DFT results

Q: What does r2SCAN+U give for Na3UCl7 [P1]?
A: The cell volume V (Z = 1) is 296.0 Å³.

Task: estimate the PW91 result for orthorhombic CdHgS2 [No. 31].
Answer: volume of the unit cell 213.0 Å³, number of formula units Z 2 and volume per atom 26.62 Å³

Q: What does GGA-PBEsol give for Y8Pd [P-62m]?
A: The volume of the conventional unit cell (9 atoms) is 257.7 Å³ and the volume per atom is 28.64 Å³.

Q: What does MACE-MPA-0 (machine-learned potential) give for triclinic CsRbHOCl [No. 1]?
A: The conventional cell volume (Z = 1) is 143.8 Å³.